DFT results

TiV2 in #139
functional: r²SCAN
remark: With all its spins parallel, the crystal lies 99 meV per spin above this order in r2SCAN, which is far less than in the model. So its spins don't follow the model, and none of these values can be relied on
paramagnetic Curie–Weiss temperature: -1130 K

Ho5NiPb3 in #193
functional: r²SCAN
colour parameter L*: 74
a* (CIELAB colour): 4
CIELAB yellow-blue coordinate b*: -5
colour coordinate C* (CIELAB): 6

MgSn2Sb2 in Cmc21
functional: r2SCAN+rVV10
bulk resistivity times mean free path along the axis where the product is largest: 86.5 ×10⁻¹⁶ Ω m²

Lu6PtGe2Si8 in #25, compare: mixture
functional: LDA
DFT-LDA atomic volume: 17.68 Å³ per atom
E_f (LDA): -0.765 eV/atom